Computed values

Within DFT-PBEsol, Co$_6$Pd (#12) (remark: another spin order may be lower) is found to have a magnetic moment of 10.24 μB/formula unit.

K$_2$AlF$_5$ (#123) was studied in hybrid DFT (HSE06), where its magnetic moment equals 0.00 μB/formula unit.

Sr$_5$Sn$_2$IF (#140) was studied in DFT (r2SCAN), where its total spin moment equals 0.00 μB per formula unit.

Within r²SCAN+D4, AlTeBr$_7$ (#198) is found to have a total magnetic moment per formula unit of 0.00 μB.

orthorhombic SrCeO$_3$ was studied in HSEsol, where its net moment equals 0.00 μB/formula unit.

Sr$_2$La$_6$Cu$_7$FeO$_{20}$ (#6) was studied in r²SCAN+U, where its magnetic moment equals 0.00 μB per formula unit.

Within DFT (r2SCAN), Hf$_2$MnPt$_9$ (#123) (remark: other calculations of this phase find no net moment) is found to have a net moment of 4.92 μB/formula unit.

pyrochlore Eu$_2$Sn$_2$O$_7$ was studied in DFT (r2SCAN), where its net moment per formula unit equals 12.00 μB.

Within DFT (r2SCAN), Ti3VReCoO (I41md) (remark: the magnetic order is undecided) is found to have a net moment of 0.83 μB/formula unit.

Within DFT (r2SCAN), KMn(SeO$_4$)$_2$ (#2) is found to have a total spin moment per formula unit of 0.00 μB.

Sr$_2$TiMnS$_6$ (#225) was studied in DFT (LDA) (remark: another spin order may be lower), where its net magnetic moment equals 2.84 μB/formula unit.

RuRhCo (#25) was studied in TM (remark: another spin order may be lower), where its net magnetic moment equals 1.93 μB per formula unit.

C$_8$N$_4$S$_8$ (#2) was studied in r²SCAN+D4, where its total spin moment equals 0.00 μB per formula unit.

Within r²SCAN+rVV10, Ca6Bi2P (P21/c) is found to have a net moment of 0.97 μB/formula unit.

Mo$_2$Co$_5$Ir (#38) was studied in rev-vdW-DF2 (remark: other calculations of this phase find no net moment), where its magnetic moment per formula unit equals 1.48 μB.

Within DFT (r2SCAN), FeCo$_6$ (#148) is found to have a total spin moment per formula unit of 14.38 μB.